Calculated properties

Q: What does GFN1-xTB (tight binding) give for Ti8C2N3 (C2/m, monoclinic)?
A: The unit-cell volume is 298.9 Å³ and the number of atoms in the cell is 26.

Task: estimate the AM05 result for tetragonal perovskite potassium niobate.
Answer: cell volume V 64.71 Å³ and number of atoms in the cell 5

Task: estimate the DFT-PBEsol result for Li2SiSe3 (Cc).
Answer: unit-cell volume (Z = 4) 538.5 Å³

Task: estimate the DFT-r2SCAN result for hcp nickel (P63/mmc, hexagonal).
Answer: volume of the unit cell 21.09 Å³ and number of atoms in the cell 2

Task: estimate the TPSS result for Cs2BaV4O12 (P4/mmm, tetragonal).
Answer: volume of the unit cell (19 atoms) 386.1 Å³ and volume per atom 20.32 Å³

Q: What does PBEsol+D3 give for Ba3Se2Te (P-3m1)?
A: The cell volume is 220.0 Å³, the number of formula units Z is 1 and the volume per atom is 36.66 Å³.

Q: What does DFT-r2SCAN give for SnPb5S3Te3 (Cm, monoclinic)?
A: The conventional cell volume is 746.8 Å³, the number of formula units Z is 2 and the volume per atom is 31.12 Å³.

Task: estimate the DFT-PBEsol result for CaAu5 (P6/mmm, hexagonal).
Answer: unit-cell volume 120.5 Å³ and number of formula units Z 1

Q: What does DFT (LDA) give for GaAl2BAs4 (Pmm2)?
A: The cell volume V is 158.8 Å³ and the number of formula units Z is 1.

Task: estimate the DFT-r2SCAN result for Y3Sc3RhSi2 (P-62m, hexagonal).
Answer: unit cell volume 203.3 Å³ and number of atoms in the cell 9

Q: What does mBEEF give for tetragonal PbTiO3 (P4mm) (remark: doubtful: it relaxed to a cell whose proportions differ from the given one's by over 8%)?
A: The unit cell volume is 69.87 Å³ and the number of formula units Z is 1.

Task: estimate the DFT-HSE06 result for HgI3 (C2) (remark: doubtful: it relaxed to a cell whose proportions differ from the given one's by over 8%).
Answer: volume of the unit cell (Z = 4) 823.1 Å³ and volume per atom 51.44 Å³

Task: estimate the r2SCAN+rVV10 result for Cd3In2Te6 (C2, monoclinic).
Answer: cell volume 768.7 Å³ and number of atoms in the cell 22

Q: What does DFT-r2SCAN give for CaB2C14 (Imm2, orthorhombic)?
A: The unit cell volume (Z = 2) is 385.9 Å³.

Q: What does DFT-r2SCAN give for InSbTe2 (P4/mmm, tetragonal)?
A: The unit cell volume is 123.7 Å³, the number of formula units Z is 1 and the volume per atom is 30.92 Å³.

Q: What does DFT-PBE give for In4AlGaP4As2 (Cm, monoclinic)?
A: The conventional cell volume (Z = 2) is 609.9 Å³.